Calculated properties

HSE06 hybrid DFT run on double perovskite Ca2AlTaO6 finished: calculated band gap = 5.87 eV
r2SCAN meta-GGA run on Mg2EuAs2 (space group P-3m1, trigonal), -1.5% biaxial strain in the (0001) plane finished: calculated band gap = 0.00 eV